Simulation summary

NbSiP(100) surface [No. 129], half a plane of NbSiP termination above NbSiP by r²SCAN -> mean in-plane tensile surface stress 1.2 N/m
VCuSi [No. 51] by r²SCAN -> formation enthalpy -0.3 eV per atom